Simulation summary

We ran WC on Ti8Ru3Ag (P4/mmm) and found that its unit cell volume is 185.2 Å³ and its number of formula units Z is 1.

We ran r2SCAN+D3(BJ) on WMoS4 (P-6m2) and found that its unit cell volume is 107.5 Å³ and its number of atoms in the cell is 6.

We ran DFT (PBE) on MnCo2PdN (P4/mmm) and found that its unit cell volume (5 atoms) is 56.75 Å³.

We ran HISS on SrCd2Au2Al2 (R-3m) and found that its unit cell volume (hexagonal axes, 21 atoms) is 473.6 Å³.

When HfZrS2Se2 (C2/m) is calculated with PBE+D3(BJ), the unit cell volume is 277.1 Å³ and the number of formula units Z is 2.

We ran DFT (PBE) on Ge3Se2O4 (C2) and found that its unit cell volume (Z = 2) is 368.3 Å³.

When MgZn5S2Se2Te2 (C2) is calculated with DFT (PBEsol), the unit cell volume (24 atoms) is 566.4 Å³.

We ran DFT (PBEsol) on NbWAl (Imma) and found that its unit cell volume is 195.3 Å³, its number of formula units Z is 4 and its volume per atom is 16.28 Å³.